First-principles data

r2SCAN meta-GGA run on rhombohedral Al6Ge5 (No. 167), (10-11) slab, Al-terminated, with Al and Ge beneath finished: tensile surface stress averaged over directions = 0.0 N/m
r2SCAN meta-GGA run on cubic InNi4Zr (No. 216), (110) slab, terminated by half a layer of Ni, with ZrNi2In beneath finished: tensile surface stress averaged over directions = 2.2 N/m
r2SCAN meta-GGA run on hexagonal Ga3Ti2Zr3 (No. 193), (10-11) slab, terminated by half a layer of Zr, with TiGa, ZrGa, TiGa and 2 Zr beneath finished: tensile surface stress averaged over directions = 1.0 N/m
r2SCAN meta-GGA run on hexagonal Al5Ir2 (No. 194), (0001) slab, terminated by half a layer of Al, with 3 Al beneath finished: tensile surface stress averaged over directions = 0.4 N/m
r2SCAN meta-GGA run on tetragonal Ni2YbB2C (No. 139), (112) slab, B-terminated, with YbNi2C beneath finished: tensile surface stress averaged over directions = 1.4 N/m
r2SCAN meta-GGA run on orthorhombic AuCa2 (No. 62), (100) slab, Ca-terminated, with Ca beneath finished: tensile surface stress averaged over directions = 0.9 N/m
r2SCAN+rVV10 run on Te2O3F2 (P-1), (01-1) surface, ending in O over TeF finished: tensile surface stress averaged over directions = 0.5 N/m
r2SCAN meta-GGA run on rhombohedral ZnTeF6 (No. 148), (11-20) slab, terminated by 2 F, with F beneath finished: tensile surface stress averaged over directions = 0.5 N/m
r2SCAN meta-GGA run on orthorhombic Ir5Ca2B4 (No. 69), (001) slab, terminated by half a layer of Ir, with Ca beneath finished: tensile surface stress averaged over directions = 1.0 N/m
r2SCAN meta-GGA run on TmOsB4 (Pbam), (100) surface, ending in B over B finished: tensile surface stress averaged over directions = 0.1 N/m
r2SCAN+U run on Ca2CoIrO6 (P21/c), (001) surface, ending in half a plane of Ca2O2 over 2 O, CoIr, 2 O, Ca2O2 and 2 O finished: tensile surface stress averaged over directions = 1.2 N/m
r2SCAN meta-GGA run on orthorhombic IrSr2Si3 (No. 69), (001) slab, terminated by half a layer of Sr, with 2 Si beneath finished: tensile surface stress averaged over directions = -0.9 N/m